Formula; Space group; Functional; Volume of the unit cell (Z = 1) [Å³]
Na₄Al₃Ge; Pmm2, no. 25; PET-OMAD-S (machine-learned potential); 179.7